Computed values

Compound; Space group; Method; Result
RbGdMnTe3; Cmcm; r2SCAN+rVV10; "mean Bader charge on rubidium atoms 0.80 e; mean Bader charge on gadolinium atoms 1.75 e; mean Bader charge on manganese atoms 0.88 e; mean Bader charge on tellurium atoms -1.14 e"
La2Ag4Zn5; Fmmm; DFT-r2SCAN; "mean Bader charge on lanthanum atoms 1.50 e; mean Bader charge on silver atoms -0.62 e; mean Bader charge on zinc atoms -0.10 e"